Compound; Symmetry; Theory; Result
NaTl4F12; I4/mmm; DFT-r2SCAN; "conventional cell volume 602.8 Å³; number of atoms in the cell 34"
AgBe2InTe4; I-42m; r2SCAN+rVV10; "conventional cell volume 440.6 Å³; number of atoms in the cell 16"
silver subfluoride (Ag₂F); -; DFT-r2SCAN; "conventional cell volume (Z = 1) 44.49 Å³; volume per atom 14.83 Å³"
tetragonal intermetallic HfNb₅Au₂; #115; DFT-r2SCAN; "conventional cell volume 145.1 Å³; number of formula units Z 1"
tetragonal SrCaZrTiO₆; #82; rigid-ion Morse (force field); conventional cell volume (20 atoms) 253.4 Å³
Bi2Mn2O3Se2; I4/mmm; DFT-HSE06; "conventional cell volume (18 atoms) 309.2 Å³; volume per atom 17.18 Å³"
rhombohedral potassium plutonium chloride K₃PuCl₆; #148; r2SCAN+rVV10; "conventional cell volume (hexagonal axes) 2038 Å³; number of formula units Z 6"
SnSiP2; I-42d; vdW-DF; conventional cell volume (16 atoms) 383.6 Å³
monoclinic Sc₂GeO₅; #15; DFT-r2SCAN; "conventional cell volume 797.4 Å³; number of atoms in the cell 64"
triclinic AlGa₅P₂As₄; #1; GFN1-xTB (tight binding); "conventional cell volume 277.3 Å³; number of formula units Z 1"
pyrochlore Ca₂Ta₂O₇; -; DFT-PBEsol; "conventional cell volume 1128 Å³; number of atoms in the cell 88"
monoclinic intermetallic MoPdAg₂; #11; DFT-r2SCAN; "conventional cell volume (Z = 20) 1303 Å³; volume per atom 16.29 Å³"